DFT results

MgCdSe2 [P3m1]; r2SCAN; conventional cell volume (4 atoms) 110.3 Å³
FeTe [P63/mmc]; r2SCAN; volume of the unit cell 83.72 Å³; number of formula units Z 2
molybdenum nitride (Mo3N2) [R-3m, no. 166]; r2SCAN; unit cell volume (hexagonal axes) 168.0 Å³; number of atoms in the cell 15
rhodium vanadium oxide (RhVO4) [I4_1md, no. 109]; r2SCAN; unit cell volume (24 atoms) 242.9 Å³; volume per atom 10.12 Å³
Mn2IrRh2PtGa2 [P-4m2, no. 115]; PBEsol; cell volume V (8 atoms) 109.2 Å³
strontium scandium tantalum oxide (Sr2ScTaO6) [P4/mmm, no. 123]; SevenNet-0 (machine-learned potential); volume of the conventional unit cell (Z = 1) 136.5 Å³; volume per atom 13.65 Å³
MgSiO3 [P-1, no. 2]; r2SCAN; conventional cell volume (30 atoms) 325.8 Å³; volume per atom 10.86 Å³
ordered K0.25Li0.75NbO3 [R3, no. 146]; r2SCAN+rVV10; unit-cell volume (hexagonal axes) 661.2 Å³; number of atoms in the cell 60
indium aluminum arsenide (In2AlAs3) [Imm2, no. 44]; PET-OMAD-S (machine-learned potential); unit-cell volume (12 atoms) 315.6 Å³
PdPtInPb [Cmcm]; r2SCAN; unit cell volume (Z = 4) 314.6 Å³; volume per atom 19.66 Å³
ordered GeSe0.5Te0.5 [Pmn2_1, no. 31]; vdW-DF3-opt1; volume of the unit cell (8 atoms) 201.2 Å³
Ti2VIr2CoAl2 [I-4, no. 82]; PBEsol; volume of the conventional unit cell 434.6 Å³; number of atoms in the cell 32
zirconium tantalum nitride (ZrTaN2) [Pmma, no. 51]; r2SCAN; conventional cell volume 90.03 Å³; number of formula units Z 2
CaO [P63/mmc]; HSE06; cell volume (Z = 2) 55.68 Å³
potassium silver vanadium selenide (K2AgVSe4) [Fddd, no. 70]; r2SCAN+rVV10; cell volume V (64 atoms) 2699 Å³
sodium gallium selenide (NaGaSe2) [I4/mcm, no. 140]; LDA; unit cell volume (16 atoms) 342.2 Å³
Sb2Te [P-3m1, no. 164]; r2SCAN+D4; unit cell volume 90.42 Å³; number of atoms in the cell 3; volume per atom 30.14 Å³
Ga2B2N3P [P3m1, no. 156]; PBE+D3(BJ); conventional cell volume 92.29 Å³; number of formula units Z 1
Fr3AuSn4 intermetallic [Pmmn, no. 59]; r2SCAN; cell volume (16 atoms) 730.9 Å³; volume per atom 45.68 Å³
SrTlB2O6 [R-3, no. 148]; r2SCAN; conventional cell volume (hexagonal axes) 392.3 Å³; number of atoms in the cell 30
OsSeTe [Pmn2_1, no. 31]; PET-MAD-S 1.6 (machine-learned potential); cell volume V 126.1 Å³; number of atoms in the cell 6; volume per atom 21.02 Å³
MnCoPtNi intermetallic [Pmmm, no. 47]; PBEsol; conventional cell volume (Z = 1) 47.71 Å³
AsAl3N2P2 [P3m1]; r2SCAN; volume of the unit cell (Z = 1) 126.9 Å³
Ag4Pt2InAl intermetallic [P-6m2, no. 187]; PET-OMAD-S (machine-learned potential); cell volume V 141.9 Å³; number of formula units Z 1
magnesium cadmium mercury telluride (MgCdHgTe3) [Cm, no. 8]; r2SCAN; unit cell volume (Z = 2) 417.9 Å³
half-Heusler NbCoSb; PBEsol; cell volume V (Z = 4) 205.3 Å³; volume per atom 17.11 Å³
FeReO5 [P4/n]; r2SCAN+U+rVV10; volume of the unit cell 175.4 Å³; number of formula units Z 2
Cd5Pb3Sn2Se4Te6 [C2]; PBEsol; cell volume V 1114 Å³; number of atoms in the cell 40
La5CuBi3 intermetallic [P6_3/mcm, no. 193]; PBEsol; conventional cell volume (Z = 2) 539.6 Å³; volume per atom 29.98 Å³
HfC [P63/mmc]; PBE; volume of the unit cell (4 atoms) 59.93 Å³; volume per atom 14.98 Å³
lithium iron sulfide (LiFeS2) [P-3m1, no. 164]; LDA; unit-cell volume (4 atoms) 53.10 Å³
C6H10Cl4N4Sn [P-1, no. 2]; r2SCAN+D3(BJ)-ATM; unit cell volume 338.9 Å³; number of formula units Z 1